r²SCANh predicts that MgCaTe2 [R-3m, No. 166] has a calculated band gap of 2.68 eV.
DFT-r2SCAN predicts that Sn3Au4AgBa2 [P-4m2, No. 115] has a unscreened plasma energy of free electrons of 4.15 eV, a least unscreened plasma energy over polarisations of 3.06 eV, a lowest plasmon of 10.59 eV, a plasmonic quality −ε1/ε2 at 633 nm of 0.03, a sunlight absorbed by an opaque piece of 41 % and a daylight through a 10 nm film of 24 %.
DFT-r2SCAN gives La2NSe [R-3m, No. 166] an interband ε2 (3 eV) of 4.2 and an interband ε2 (5 eV) of 7.4.
r²SCANh gives IrSn5Ga19O40 [Cm, No. 8] a net moment of 0.00 μB per atom.
DFT-PBEsol predicts that a neutral Cd vacancy in Cd4Al6O12S [I-43m] (46-atom cell, from the pure elements) has a defect formation energy of 6.08 eV.
DFT-HSE06 gives the (010) surface of VAgTeO5 [P2_1/c, No. 14] (terminated by Ag (out of AgO), with O (out of AgO), O, V, O, Te, O and O beneath, from the bulk band edges) a surface electron affinity of 3.35 eV.
DFT-r2SCAN gives Pt3PdLa2As4 [P-4m2, No. 115] a unscreened plasma energy of free electrons of 3.84 eV, a least unscreened plasma energy over polarisations of 2.70 eV, a lowest plasmon of 13.43 eV, a sunlight absorbed by an opaque piece of 47 %, a daylight through a 10 nm film of 30 % and a width of hyperbolic range of 0.00 eV.
DFT-r2SCAN predicts that CuMgY2 [Cmcm, No. 63] has a unscreened plasma energy of free electrons of 3.12 eV, a least unscreened plasma energy over polarisations of 2.46 eV, a lowest plasmon of 11.70 eV, a plasmonic quality −ε1/ε2 at 633 nm of 0.18, a sunlight absorbed by an opaque piece of 42 % and a daylight through a 10 nm film of 30 %.
r²SCAN+rVV10 gives ULa3K4Te8 [R-3m, No. 166] a sizes of spin moments (with spin-orbit coupling, U) of 2.65 μB and a net spin moment (with spin-orbit coupling) of 2.89 μB per formula unit.
DFT-r2SCAN predicts that NaEuCr2O8 [I-4m2] has an energy above hull of 0.0 meV/atom, a cohesive energy of 4.99 eV/atom and a density of 4.13 g/cm³.
DFT-HSE06 predicts that scandium-site titanium (8-fold site) in Ga2ZnAgSc4 [R-3m, No. 166] (1/16 substitution) (remark: doubtful) has a net spin moment of the cell of 2.48 μB.
HISS predicts that a neutral zinc-on-nickel antisite defect (site 1 of 2) in SnZnNi6 [P-6m2, No. 187] (periodic cell with 24 atoms) has a density of states within about 0.4 eV of the Fermi level of 0.206 states/eV per atom and a largest spin moment on one atom of 0.838 μB.